DFT results

Sr6In2Ga in Fmmm | r2SCAN meta-GGA | real permittivity ε′ at 633 nm -7.9 | ε″(633 nm) 6.8
Ho2Au2In in P4/mbm | r2SCAN meta-GGA | real permittivity ε′ at 633 nm -9.3 | ε″(633 nm) 15
SrCa2Ag3 in P4/mmm | r2SCAN meta-GGA | real permittivity ε′ at 633 nm -3.5 | ε″(633 nm) 10
TiIrZn2 in Pmmn | r2SCAN meta-GGA | real permittivity ε′ at 633 nm -0.12 | ε″(633 nm) 28